First-principles data

CuAs2 (P21/c), gap: HSE06, wavelength: 589, thickness: 500
functional: r2SCAN with independent particles and HSE06's gap, where absorption reaches 1 per μm
remark: by direct transitions alone, 0.15 eV above the indirect gap
threshold energy hν for an absorption coefficient of 1 per micron: 1.28 eV

Mg2TaCu3As4 (P-42m), gap: HSE06, wavelength: 589, thickness: 500
functional: r2SCAN with independent particles and HSE06's gap, where absorption reaches 1 per μm
remark: by direct transitions alone, 0.74 eV above the indirect gap
threshold energy hν for an absorption coefficient of 1 per micron: 2.05 eV

Cs2Ti5O11 (C2/m), gap: own, wavelength: 589, thickness: 500
functional: r2SCAN with independent particles and r2SCANh's gap, where absorption reaches 1 per μm
remark: by direct transitions alone, 0.04 eV above the indirect gap
threshold energy hν for an absorption coefficient of 1 per micron: 4.43 eV

Hg2CdTe2S (Cmc21)
functional: r2SCAN with independent particles and HSE06's gap, where absorption reaches 1 per μm
threshold energy hν for an absorption coefficient of 1 per micron: 0.82 eV

MgHg2Cd2Te5 (I-4m2)
functional: r2SCAN+rVV10 with independent particles and G0W0's gap, where absorption reaches 1 per μm
threshold energy hν for an absorption coefficient of 1 per micron: 1.22 eV

Mn3MoO6 (R-3)
functional: r2SCAN+U with independent particles and r2SCAN+U's gap, where absorption reaches 1 per μm
remark: by direct transitions alone, 0.21 eV above the indirect gap
threshold energy hν for an absorption coefficient of 1 per micron: 1.05 eV

Pb3ZnNb2O9 (Cm), gap: HSE06, wavelength: 589, thickness: 500
functional: r2SCAN with independent particles and HSE06's gap, where absorption reaches 1 per μm
remark: by direct transitions alone, 0.53 eV above the indirect gap
threshold energy hν for an absorption coefficient of 1 per micron: 3.99 eV